{"formula": "La2O3(0001) (P-3m1) covered by SrMg(111) (Pm-3m)", "xc": "r2SCAN+rVV10", "remark": "this method failed a lab check: work of separation", "W_sep [J/m^2]": 0.96}
{"formula": "CoCr2O4(100) (Fd-3m) covered by TiN(100) (Fm-3m)", "xc": "r2SCAN+rVV10", "remark": "this method failed a lab check: work of separation", "W_sep [J/m^2]": 2.21}
{"formula": "bilayer Ta3SBr7", "xc": "r2SCAN+rVV10", "work of separation W_sep [J/m^2]": 0.257, "shear stiffness K_s [GPa/nm]": 13.0, "interlayer gap between outermost atomic planes [Å]": 2.914}
{"formula": "NbFeSb(110) (F-43m) covered by BN(0001) (P63/mmc)", "xc": "r2SCAN+rVV10", "W_sep [J/m^2]": 0.44, "minimum distance across the interface d_min [Å]": 2.24, "interface dipole [eV]": -0.71}
{"formula": "PtGeSe(010) (Pca21) covered by CuSe2(101) (Pnnm)", "xc": "r2SCAN+rVV10", "remark": "this method failed a lab check: work of separation", "W_sep [J/m^2]": 0.73}
{"formula": "NdRhO3(011) (Pnma) covered by SrSn2As2(0001) (R-3m)", "xc": "r2SCAN+rVV10", "remark": "this method failed a lab check: work of separation", "W_sep [J/m^2]": 1.68}
{"formula": "CdS(110) (F-43m) covered by Ca2Ta2O7(110) (Fd-3m)", "xc": "r2SCAN+rVV10", "W_sep [J/m^2]": 0.43, "minimum distance across the interface d_min [Å]": 2.26, "interface dipole [eV]": -0.29}
{"formula": "Fddd TiSi2(111) on P42/mnm ZnSb2O6(100), fit 2", "xc": "r2SCAN+rVV10", "remark": "this method failed a lab check: work of separation", "W_sep [J/m^2]": 2.51}
{"formula": "Pd(111)/Si-terminated V3Si(111) (A15 type) interface", "xc": "r2SCAN+rVV10", "remark": "this method failed its lab check", "W_sep [J/m^2]": 4.65, "W_adh (upper limit 2 × metal surface energy) [J/m^2]": 3.78, "wetting angle [°]": 0}
{"formula": "CaZrO3(010) (Pnma) covered by PtSn(10-10) (P63/mmc), fit 2", "xc": "r2SCAN+rVV10", "remark": "this method failed a lab check: work of separation", "W_sep [J/m^2]": 0.944}
{"formula": "C2/m CoGe(001) on P63/mmc Tb(10-10)", "xc": "r2SCAN+rVV10", "W_sep [J/m^2]": 3.95, "minimum distance across the interface d_min [Å]": 2.61, "work function of CoGe minus that of Tb [eV]": 0.401}
{"formula": "ZnO(0001)B (P63mc) covered by GaN(111)A (F-43m)", "xc": "r2SCAN+rVV10", "W_sep [J/m^2]": 4.55, "minimum distance across the interface d_min [Å]": 1.90}
{"formula": "LiAlGe(110) (F-43m) covered by PtAs2(110) (Pa-3)", "xc": "r2SCAN+rVV10", "W_sep [J/m^2]": 1.96, "minimum distance across the interface d_min [Å]": 2.47, "interface dipole [eV]": 1.11}
{"formula": "P6/mmm LaCu2(10-11) on P4mm BaTiO3(110)", "xc": "r2SCAN+rVV10", "remark": "this method failed a lab check: work of separation", "W_sep [J/m^2]": 1.98}
{"formula": "Y3TaO7(010) (C2221) covered by ZnGeN2(010) (Pna21)", "xc": "r2SCAN+rVV10", "W_sep [J/m^2]": 1.42, "minimum distance across the interface d_min [Å]": 1.77, "interface dipole [eV]": 0.50}
{"formula": "CaZn2As2(0001) (P-3m1) covered by GeTe(100) (Fm-3m), fit 2", "xc": "r2SCAN+rVV10", "W_sep [J/m^2]": 0.533, "minimum distance across the interface d_min [Å]": 2.75, "interface dipole [eV]": -0.0101}
{"formula": "TiN(100) (Fm-3m) covered by PtSn2(110) (Fm-3m)", "xc": "r2SCAN+rVV10", "W_sep [J/m^2]": 1.02, "minimum distance across the interface d_min [Å]": 2.68, "work function of PtSn2 minus that of TiN [eV]": 1.72}
{"formula": "GaSb(110) (F-43m) covered by W(110) (Im-3m)", "xc": "r2SCAN+rVV10", "remark": "this method failed a lab check: work of separation", "W_sep [J/m^2]": 2.42}
{"formula": "MgO(100) (Fm-3m) covered by Si3N4(10-10) (P63/m)", "xc": "r2SCAN+rVV10", "W_sep [J/m^2]": 2.10, "minimum distance across the interface d_min [Å]": 1.69, "interface dipole [eV]": 3.91}
{"formula": "Mg2Ge(111) (Fm-3m) covered by BeTe(110) (F-43m)", "xc": "r2SCAN+rVV10", "W_sep [J/m^2]": 0.33, "minimum distance across the interface d_min [Å]": 2.96, "interface dipole [eV]": 0.08}
{"formula": "Sr3P4(010) (Fdd2) covered by PtSe2(0001) (P-3m1)", "xc": "r2SCAN+rVV10", "remark": "this method failed a lab check: work of separation", "W_sep [J/m^2]": 0.569}
{"formula": "CaPtF6(01-12) (R-3) covered by Au(111) (Fm-3m)", "xc": "r2SCAN+rVV10", "remark": "this method failed a lab check: work of separation", "W_sep [J/m^2]": 0.368}
{"formula": "Fm-3m Cu(111) on R-3m Ba3Nb2O8(0001)", "xc": "r2SCAN+rVV10", "remark": "this method failed a lab check: work of separation", "W_sep [J/m^2]": 0.46}
{"formula": "ZnAs(001) (Pbca) covered by La2O3(01-11) (P-3m1)", "xc": "r2SCAN+rVV10", "W_sep [J/m^2]": 0.700, "minimum distance across the interface d_min [Å]": 1.95, "interface dipole [eV]": -1.35}
{"formula": "ZrSiSe(001) (P4/nmm) covered by PdTe(0001) (P63/mmc)", "xc": "r2SCAN+rVV10", "W_sep [J/m^2]": 0.26, "minimum distance across the interface d_min [Å]": 2.42, "work function of PdTe minus that of ZrSiSe [eV]": -0.01}
{"formula": "ZnTe(110) (F-43m) covered by Co2Si(001) (Pnma)", "xc": "r2SCAN+rVV10", "remark": "this method failed a lab check: work of separation", "W_sep [J/m^2]": 1.68}
{"formula": "W(110)/B-terminated MgB2(10−14) (aluminium diboride type) interface", "xc": "r2SCAN+rVV10", "remark": "this method failed its lab check", "W_sep [J/m^2]": 3.76, "W_adh (upper limit 2 × metal surface energy) [J/m^2]": 3.76, "wetting angle [°]": 92}
{"formula": "Te(10-10) (P3121) covered by Sr2In2O5(100) (Ima2), fit 2", "xc": "r2SCAN+rVV10", "W_sep [J/m^2]": 1.14, "minimum distance across the interface d_min [Å]": 1.92, "interface dipole [eV]": -1.87}
{"formula": "I4/mmm Tb2O2Te(103) on R-3m KErS2(10-14)", "xc": "r2SCAN+rVV10", "W_sep [J/m^2]": 1.24, "minimum distance across the interface d_min [Å]": 2.20, "interface dipole [eV]": 0.67}
{"formula": "PdCoO2(01-12) (R-3m) covered by MoGe2(001) (Pnma)", "xc": "r2SCAN+rVV10", "W_sep [J/m^2]": 2.89, "minimum distance across the interface d_min [Å]": 1.98, "work function of MoGe2 minus that of PdCoO2 [eV]": -0.71}
{"formula": "MgCu2(100) (Fd-3m) covered by Pd3S(110) (Cmcm)", "xc": "r2SCAN+rVV10", "W_sep [J/m^2]": 3.31, "minimum distance across the interface d_min [Å]": 2.27, "work function of Pd3S minus that of MgCu2 [eV]": 1.22}
{"formula": "Fm-3m LiBr(100) on Fd-3m MgAl2O4(110)", "xc": "r2SCAN+rVV10", "W_sep [J/m^2]": 0.878, "minimum distance across the interface d_min [Å]": 1.84, "interface dipole [eV]": 0.124}